Ba4Au3Ga intermetallic in #25 by r2SCAN -> principal component of the electric field gradient at the gallium site 4.06 ×10²¹ V/m², ηQ(Ga) 0.65, modulus of the gallium nuclear quadrupole coupling e²Qq/h 16.8 MHz, highest ν_NQR(Ga) 8.96 MHz
EuBe3O4 in P-62c by r2SCAN -> principal component of the electric field gradient at the europium site -9.45 ×10²¹ V/m², ηQ(Eu) 0.00, modulus of the europium nuclear quadrupole coupling e²Qq/h 206 MHz, highest ν_NQR(Eu) 61.9 MHz
BaYAuS3 (barium yttrium gold sulfide) in #63 by r2SCAN -> principal component of the electric field gradient at the barium site -2.85 ×10²¹ V/m², modulus of the barium nuclear quadrupole coupling e²Qq/h 16.2 MHz, highest ν_NQR(Ba) 8.16 MHz, principal component of the electric field gradient at the yttrium site 3.07 ×10²¹ V/m², ηQ(Y) 0.13
Y10Ge3Te3 in P-62m by r2SCAN -> principal component of the electric field gradient at the germanium site 5.29 ×10²¹ V/m², ηQ(Ge) 0.35, modulus of the germanium nuclear quadrupole coupling e²Qq/h 25.1 MHz, highest ν_NQR(Ge) 4.14 MHz, principal component of the electric field gradient at the tellurium site 3.31 ×10²¹ V/m², ηQ(Te) 0.70
CsTl2RhF6 (cesium thallium rhodium fluoride) in #14 by r2SCAN -> principal component of the electric field gradient at the rhodium site 1.89 ×10²¹ V/m², ηQ(Rh) 0.47
Na3PaSn2S6 (sodium protactinium tin sulfide) in #12 by r2SCAN -> principal component of the electric field gradient at the protactinium site 13.5 ×10²¹ V/m², ηQ(Pa) 0.22, principal component of the electric field gradient at the tin site 0.33 ×10²¹ V/m², ηQ(Sn) 0.04
YZn11Ga intermetallic in #12 by r2SCAN -> principal component of the electric field gradient at the yttrium site 1.55 ×10²¹ V/m², ηQ(Y) 0.31, principal component of the electric field gradient at the gallium site -2.35 ×10²¹ V/m², ηQ(Ga) 0.39, modulus of the gallium nuclear quadrupole coupling e²Qq/h 9.72 MHz, highest ν_NQR(Ga) 4.98 MHz
Ba2MgAu4Sn3 in P-4m2 by r2SCAN -> principal component of the electric field gradient at the barium site -2.18 ×10²¹ V/m², ηQ(Ba) 0.94, modulus of the barium nuclear quadrupole coupling e²Qq/h 12.5 MHz, highest ν_NQR(Ba) 7.09 MHz, principal component of the electric field gradient at the magnesium site 1.31 ×10²¹ V/m², ηQ(Mg) 0.00
Y3Pd intermetallic in #63 by r2SCAN -> principal component of the electric field gradient at the palladium site 11.9 ×10²¹ V/m², ηQ(Pd) 0.41, modulus of the palladium nuclear quadrupole coupling e²Qq/h 191 MHz, highest ν_NQR(Pd) 55.5 MHz
La3Pd2Zn2Ge4 in Immm by r2SCAN -> principal component of the electric field gradient at the palladium site 16.5 ×10²¹ V/m², ηQ(Pd) 0.09, modulus of the palladium nuclear quadrupole coupling e²Qq/h 263 MHz, highest ν_NQR(Pd) 78.9 MHz, principal component of the electric field gradient at the zinc site -2.84 ×10²¹ V/m², ηQ(Zn) 0.46
VAlGe (vanadium aluminum germanide) in #153 by r2SCAN -> principal component of the electric field gradient at the vanadium site -1.95 ×10²¹ V/m², ηQ(V) 0.23, modulus of the vanadium nuclear quadrupole coupling e²Qq/h 2.46 MHz, highest ν_NQR(V) 0.524 MHz, principal component of the electric field gradient at the aluminum site -2.08 ×10²¹ V/m², ηQ(Al) 0.05
Rb2KTlBr4 (rubidium potassium thallium bromide) in #10 by r2SCAN+rVV10 -> principal component of the electric field gradient at the potassium site 0.29 ×10²¹ V/m², ηQ(K) 0.11, modulus of the potassium nuclear quadrupole coupling e²Qq/h 0.420 MHz, highest ν_NQR(K) 0.211 MHz, principal component of the electric field gradient at the thallium site 1.18 ×10²¹ V/m², ηQ(Tl) 0.71
CsMgPO4 in P21/c by r2SCAN -> principal component of the electric field gradient at the cesium site 2.08 ×10²¹ V/m², ηQ(Cs) 0.41, modulus of the cesium nuclear quadrupole coupling e²Qq/h 0.173 MHz, highest ν_NQR(Cs) 0.036 MHz, principal component of the electric field gradient at the magnesium site 0.41 ×10²¹ V/m², ηQ(Mg) 0.27
AgGa2Se4 in P-42m by r2SCAN+rVV10 -> principal component of the electric field gradient at the selenium site 9.55 ×10²¹ V/m², ηQ(Se) 0.83
Zr4InC2Se in #187 by r2SCAN -> principal component of the electric field gradient at the indium site -27.3 ×10²¹ V/m², ηQ(In) 0.00, modulus of the indium nuclear quadrupole coupling e²Qq/h 509 MHz, highest ν_NQR(In) 84.9 MHz, principal component of the electric field gradient at the carbon site 0.23 ×10²¹ V/m², ηQ(C) 0.00
β-tridymite SiO2 in P63/mmc by r2SCAN -> principal component of the electric field gradient at the silicon site 0.013 ×10²¹ V/m², ηQ(Si) 0.00